## hexagonal Sc₂GeN in P6₃/mmc
r2SCAN, harmonic results
max. phonon freq. (r2SCAN): 517 1/cm
lowest wavenumber of the cell-doubling phonons calculated with r2SCAN (negative if imaginary): 53 1/cm
first phonon band gap edge ratio from r2SCAN (upper/lower, 1 when there is no gap): 1.19
1D u_rms(Ge) at 0 K (r2SCAN): 0.0493 Å
r2SCAN Ge-projected mean phonon frequency ⟨ω⟩: 125 1/cm
Ge-sublattice mean force constant at the r2SCAN level: 90 N/m